Calculated properties

Task: estimate the r²SCAN with HSE06 band edges result for a vacant sulfur site in ordered Cu₂Cd₀.₅Zn₀.₅SnS₄ (space group P4̄2m) (4n position, fractional coordinates 0.26, 0.26, 0.14, growth limit with the lowest E_form for this defect) (remark: further charges may be stable).
Answer: formation energy E_f of the defect with charge 0 for a Fermi level at the top of the valence band 0.84 eV

Q: What does r²SCAN with HSE06 band edges give for substitutional oxygen on the nitrogen site in rhombohedral β-CuSCN (assuming phase equilibrium with the bulk decomposition products)?
A: The formation energy E_f of the defect with charge +1 for a Fermi level at the top of the valence band is 0.78 eV, the formation energy E_f of the defect with charge 0 for a Fermi level at the top of the valence band is 1.44 eV and the formation energy E_f of the defect with charge -1 for a Fermi level at the top of the valence band is 2.83 eV.

Q: What does r²SCAN with HSE06 band edges give for substitutional lead on the bismuth site in Bi₁₄Mo₅O₃₆ (space group C2) (4c site (0.24, 0.0, 0.81), most favorable growth conditions for this defect)?
A: The formation energy E_f of the defect with charge -1 for a Fermi level at the top of the valence band is 2.17 eV.

Q: What does r²SCAN with HSE06 band edges give for a vacant scandium site in ordered Sc₀.₁₂₅Ga₀.₈₇₅N (space group Cm) (at the chemical potential limit most favorable to the defect)?
A: The formation energy E_f of the defect with charge +3 for a Fermi level at the top of the valence band is 2.89 eV, the formation energy E_f of the defect with charge +2 for a Fermi level at the top of the valence band is 4.05 eV, the formation energy E_f of the defect with charge 0 for a Fermi level at the top of the valence band is 5.94 eV, the formation energy E_f of the defect with charge -1 for a Fermi level at the top of the valence band is 7.79 eV, the formation energy E_f of the defect with charge -2 for a Fermi level at the top of the valence band is 10.01 eV and the formation energy E_f of the defect with charge -3 for a Fermi level at the top of the valence band is 12.66 eV.

Task: estimate the r²SCAN with HSE06 band edges result for substitutional nitrogen on the sulfur site in Ta₂Ni₃S₈ (space group Pbam) (at (0.01, 0.85, 0), Wyckoff 4g, synthesis conditions most conducive to this defect).
Answer: formation energy E_f of the defect with charge +1 for a Fermi level at the top of the valence band 2.31 eV and formation energy E_f of the defect with charge -1 for a Fermi level at the top of the valence band 3.11 eV

Q: What does r²SCAN+rVV10 with HSE06 band edges give for substitutional chlorine on the sulfur site in AuAsS (space group Pca2₁) (at the chemical potential limit most favorable to the defect)?
A: The formation energy E_f of the defect with charge +1 for a Fermi level at the top of the valence band is 0.97 eV, the formation energy E_f of the defect with charge 0 for a Fermi level at the top of the valence band is 1.49 eV, the formation energy E_f of the defect with charge -1 for a Fermi level at the top of the valence band is 2.10 eV, the formation energy E_f of the defect with charge -2 for a Fermi level at the top of the valence band is 3.35 eV and the formation energy E_f of the defect with charge -3 for a Fermi level at the top of the valence band is 4.43 eV.

Task: estimate the r²SCAN+rVV10 with HSE06 band edges result for substitutional tin on the bismuth site in smirnite (Bi₂O₂(TeO₃)) (4c site (0.38, 0.25, 0.48), most favorable growth conditions for this defect).
Answer: formation energy E_f of the defect with charge -1 for a Fermi level at the top of the valence band 3.87 eV

Task: estimate the r²SCAN+rVV10 with HSE06 band edges result for a vacant nickel site in CdI2-type NiO₂ (assuming phase equilibrium with the bulk decomposition products) (remark: further charges may be stable).
Answer: formation energy E_f of the defect with charge +1 for a Fermi level at the top of the valence band 3.51 eV, formation energy E_f of the defect with charge 0 for a Fermi level at the top of the valence band 4.62 eV, formation energy E_f of the defect with charge -1 for a Fermi level at the top of the valence band 6.37 eV and formation energy E_f of the defect with charge -2 for a Fermi level at the top of the valence band 8.51 eV

Task: estimate the r²SCAN with HSE06 band edges result for a copper interstitial in β-K₂CO₃ (space group C2/c) (at the chemical potential limit most favorable to the defect).
Answer: formation energy E_f of the defect with charge +1 for a Fermi level at the top of the valence band 0.39 eV, formation energy E_f of the defect with charge 0 for a Fermi level at the top of the valence band 4.32 eV and formation energy E_f of the defect with charge -1 for a Fermi level at the top of the valence band 7.87 eV

Task: estimate the r²SCAN with HSE06 band edges result for a vacant iridium site in IrAs₃ (space group Im3̄) (at the chemical potential limit most favorable to the defect) (remark: further charges may be stable).
Answer: formation energy E_f of the defect with charge -2 for a Fermi level at the top of the valence band 2.71 eV and formation energy E_f of the defect with charge -3 for a Fermi level at the top of the valence band 2.88 eV

Task: estimate the r²SCAN with HSE06 band edges result for a vacant selenium site in Zn₃BeSe₄ (space group P4̄3m) (at the chemical potential limit most favorable to the defect).
Answer: formation energy E_f of the defect with charge +2 for a Fermi level at the top of the valence band -0.46 eV, formation energy E_f of the defect with charge +1 for a Fermi level at the top of the valence band 1.28 eV, formation energy E_f of the defect with charge 0 for a Fermi level at the top of the valence band 2.04 eV, formation energy E_f of the defect with charge -1 for a Fermi level at the top of the valence band 4.79 eV, formation energy E_f of the defect with charge -2 for a Fermi level at the top of the valence band 7.11 eV and formation energy E_f of the defect with charge -3 for a Fermi level at the top of the valence band 10.91 eV

Task: estimate the r²SCAN with HSE06 band edges result for substitutional oxygen on the phosphorus site in ordered ZnSnAs₀.₅P₁.₅ (space group C2) (Wyckoff site 2b, x = 0, y = 0.78, z = 0.5, growth conditions minimizing the defect formation energy) (remark: further charges may be stable).
Answer: formation energy E_f of the defect with charge +1 for a Fermi level at the top of the valence band 1.35 eV, formation energy E_f of the defect with charge 0 for a Fermi level at the top of the valence band 2.09 eV, formation energy E_f of the defect with charge -1 for a Fermi level at the top of the valence band 2.78 eV, formation energy E_f of the defect with charge -2 for a Fermi level at the top of the valence band 4.57 eV and formation energy E_f of the defect with charge -3 for a Fermi level at the top of the valence band 6.45 eV

Task: estimate the r²SCAN with HSE06 band edges result for substitutional iridium on the zinc site in wurtzite ZnO (space group P6₃mc) (at the chemical potential limit most favorable to the defect) (remark: further charges may be stable).
Answer: formation energy E_f of the defect with charge +2 for a Fermi level at the top of the valence band 0.21 eV, formation energy E_f of the defect with charge 0 for a Fermi level at the top of the valence band 4.12 eV and formation energy E_f of the defect with charge -1 for a Fermi level at the top of the valence band 6.83 eV

Q: What does r²SCAN with HSE06 band edges give for F on O's site in LiCuO (space group I4/mmm) (in the growth that favours it most)?
A: The formation energy E_f of the defect with charge +1 for a Fermi level at the top of the valence band is 1.64 eV and the formation energy E_f of the defect with charge -1 for a Fermi level at the top of the valence band is 4.74 eV.

Task: estimate the r²SCAN with HSE06 band edges result for a vacant selenium site in RuPSe (space group P2₁/c) (at the chemical potential limit most favorable to the defect).
Answer: formation energy E_f of the defect with charge +4 for a Fermi level at the top of the valence band 2.73 eV, formation energy E_f of the defect with charge +3 for a Fermi level at the top of the valence band 2.31 eV, formation energy E_f of the defect with charge +2 for a Fermi level at the top of the valence band 2.05 eV, formation energy E_f of the defect with charge +1 for a Fermi level at the top of the valence band 2.37 eV, formation energy E_f of the defect with charge 0 for a Fermi level at the top of the valence band 2.83 eV and formation energy E_f of the defect with charge -1 for a Fermi level at the top of the valence band 3.69 eV

Task: estimate the r²SCAN with HSE06 band edges result for substitutional nitrogen on the oxygen site in K₃Ge(OH)S₃·H₂O (space group P1̄) (2i site at (0.46, 0.51, 0.21), in equilibrium with the host's decomposition products).
Answer: formation energy E_f of the defect with charge +1 for a Fermi level at the top of the valence band 0.86 eV, formation energy E_f of the defect with charge 0 for a Fermi level at the top of the valence band 2.83 eV and formation energy E_f of the defect with charge -1 for a Fermi level at the top of the valence band 4.41 eV

Q: What does r²SCAN with HSE06 band edges give for substitutional nitrogen on the sulfur site in Sr₂ZnS₃ (space group Pnma) (4c site (0.01, 0.25, 0.4), most favorable growth conditions for this defect)?
A: The formation energy E_f of the defect with charge +3 for a Fermi level at the top of the valence band is 1.62 eV, the formation energy E_f of the defect with charge +2 for a Fermi level at the top of the valence band is 1.88 eV, the formation energy E_f of the defect with charge 0 for a Fermi level at the top of the valence band is 3.05 eV and the formation energy E_f of the defect with charge -1 for a Fermi level at the top of the valence band is 4.37 eV.

Q: What does r²SCAN+rVV10 with HSE06 band edges give for a vacant zinc site in BaCaZnP₂ (space group Cmc2₁) (at the chemical potential limit most favorable to the defect) (remark: further charges may be stable)?
A: The formation energy E_f of the defect with charge +4 for a Fermi level at the top of the valence band is 1.59 eV, the formation energy E_f of the defect with charge +3 for a Fermi level at the top of the valence band is 1.82 eV, the formation energy E_f of the defect with charge +2 for a Fermi level at the top of the valence band is 1.96 eV, the formation energy E_f of the defect with charge +1 for a Fermi level at the top of the valence band is 2.50 eV and the formation energy E_f of the defect with charge -2 for a Fermi level at the top of the valence band is 2.45 eV.

Q: What does r²SCAN+rVV10 with HSE06 band edges give for interstitial H in CdZnTe2 (space group Cm) (in the growth that favours it most)?
A: The formation energy E_f of the defect with charge +1 for a Fermi level at the top of the valence band is 1.22 eV and the formation energy E_f of the defect with charge -1 for a Fermi level at the top of the valence band is 3.03 eV.

Task: estimate the r²SCAN+rVV10 with HSE06 band edges result for C on Bi's site in LaMg3Bi3 (space group R-3) (in the growth that favours it most).
Answer: formation energy E_f of the defect with charge 0 for a Fermi level at the top of the valence band 2.81 eV and formation energy E_f of the defect with charge -1 for a Fermi level at the top of the valence band 2.82 eV

Task: estimate the r²SCAN with HSE06 band edges result for Al vacancy in La4Al2O9 (space group P21/c) (site 4e at 0.15 0.19 0.62, in the growth that favours it most).
Answer: formation energy E_f of the defect with charge -3 for a Fermi level at the top of the valence band 10.65 eV

Task: estimate the r²SCAN with HSE06 band edges result for substitutional fluorine on the oxygen site in LiAlSi₂O₆ (space group C2/c) (8f position, fractional coordinates 0.13, 0.27, 0.7, synthesis conditions most favouring the defect).
Answer: formation energy E_f of the defect with charge +1 for a Fermi level at the top of the valence band -3.27 eV, formation energy E_f of the defect with charge 0 for a Fermi level at the top of the valence band 3.19 eV and formation energy E_f of the defect with charge -1 for a Fermi level at the top of the valence band 8.62 eV

Task: estimate the r²SCAN with HSE06 band edges result for a copper-on-gallium antisite in AgCuGa₂Se₄ (space group I4̄) (Wyckoff position 2d (0, 0.5, 0.75), growth conditions most favorable for the defect) (remark: further charges may be stable).
Answer: formation energy E_f of the defect with charge -1 for a Fermi level at the top of the valence band 1.03 eV and formation energy E_f of the defect with charge -2 for a Fermi level at the top of the valence band 2.15 eV

Q: What does r²SCAN with HSE06 band edges give for substitutional oxygen on the fluorine site in CaSnF₆ (space group R3̄) (at the chemical potential limit most favorable to the defect)?
A: The formation energy E_f of the defect with charge +2 for a Fermi level at the top of the valence band is -0.09 eV, the formation energy E_f of the defect with charge +1 for a Fermi level at the top of the valence band is 0.20 eV, the formation energy E_f of the defect with charge 0 for a Fermi level at the top of the valence band is 2.18 eV and the formation energy E_f of the defect with charge -1 for a Fermi level at the top of the valence band is 7.18 eV.

Q: What does r²SCAN with HSE06 band edges give for a zirconium interstitial in La₄Zr₃O₁₂ (space group P1) (at the chemical potential limit most favorable to the defect)?
A: The formation energy E_f of the defect with charge -2 for a Fermi level at the top of the valence band is 12.60 eV.

Q: What does r²SCAN+rVV10 with HSE06 band edges give for a vacant magnesium site in BaMg₂P₂ (space group P3̄m1) (at the chemical potential limit most favorable to the defect)?
A: The formation energy E_f of the defect with charge -1 for a Fermi level at the top of the valence band is 3.25 eV and the formation energy E_f of the defect with charge -2 for a Fermi level at the top of the valence band is 4.02 eV.

Q: What does r²SCAN+rVV10 with HSE06 band edges give for an indium-on-gallium antisite in BiIn₂GaS₆ (space group P2₁/m) (at the chemical potential limit most favorable to the defect) (remark: further charges may be stable)?
A: The formation energy E_f of the defect with charge 0 for a Fermi level at the top of the valence band is 0.04 eV.

Q: What does r²SCAN+rVV10 with HSE06 band edges give for substitutional tungsten on the tantalum site in AgCu₂TaSe₄ (space group P4̄2m) (at the chemical potential limit most favorable to the defect)?
A: The formation energy E_f of the defect with charge +1 for a Fermi level at the top of the valence band is 0.21 eV, the formation energy E_f of the defect with charge 0 for a Fermi level at the top of the valence band is 1.49 eV and the formation energy E_f of the defect with charge -1 for a Fermi level at the top of the valence band is 3.60 eV.

Task: estimate the r²SCAN+rVV10 with HSE06 band edges result for Hg vacancy in HgCd2S3 (space group Cmc21) (in the growth that favours it most) (remark: further charges may be stable).
Answer: formation energy E_f of the defect with charge +4 for a Fermi level at the top of the valence band 1.33 eV, formation energy E_f of the defect with charge +2 for a Fermi level at the top of the valence band 1.31 eV, formation energy E_f of the defect with charge +1 for a Fermi level at the top of the valence band 2.10 eV, formation energy E_f of the defect with charge 0 for a Fermi level at the top of the valence band 2.40 eV, formation energy E_f of the defect with charge -1 for a Fermi level at the top of the valence band 2.97 eV and formation energy E_f of the defect with charge -2 for a Fermi level at the top of the valence band 3.75 eV

Task: estimate the r²SCAN+rVV10 with HSE06 band edges result for Zn vacancy in MgZnSe2 (space group Pmn21) (in the growth that favours it most).
Answer: formation energy E_f of the defect with charge +4 for a Fermi level at the top of the valence band 2.47 eV, formation energy E_f of the defect with charge +3 for a Fermi level at the top of the valence band 1.72 eV, formation energy E_f of the defect with charge +2 for a Fermi level at the top of the valence band 1.53 eV, formation energy E_f of the defect with charge 0 for a Fermi level at the top of the valence band 2.76 eV, formation energy E_f of the defect with charge -1 for a Fermi level at the top of the valence band 2.98 eV and formation energy E_f of the defect with charge -2 for a Fermi level at the top of the valence band 4.54 eV

Task: estimate the r²SCAN+rVV10 with HSE06 band edges result for Se on S's site in Sb8Se3S9 (space group P-1) (site 2i at 0.06 0.06 0.38, in the growth that favours it most).
Answer: formation energy E_f of the defect with charge +2 for a Fermi level at the top of the valence band -0.17 eV, formation energy E_f of the defect with charge 0 for a Fermi level at the top of the valence band 0.01 eV, formation energy E_f of the defect with charge -1 for a Fermi level at the top of the valence band 2.02 eV and formation energy E_f of the defect with charge -2 for a Fermi level at the top of the valence band 2.95 eV

Q: What does r²SCAN with HSE06 band edges give for substitutional copper on the beryllium site in zincblende BeTe (at the chemical potential limit most favorable to the defect)?
A: The formation energy E_f of the defect with charge 0 for a Fermi level at the top of the valence band is 0.77 eV and the formation energy E_f of the defect with charge -1 for a Fermi level at the top of the valence band is 1.25 eV.